Simulation summary

With RPA@r²SCAN, we obtain for ordered CdTe0.5S0.5 (P-4m2, No. 115) an enthalpy of mixing ΔH_mix from the F-43m end members CdTe and CdS of 33.42 meV atom⁻¹.